According to vdW-DF-cx, CdAu2Sn (Fm-3m) has a cell volume V of 319.4 Å³ and a number of atoms in the cell of 16.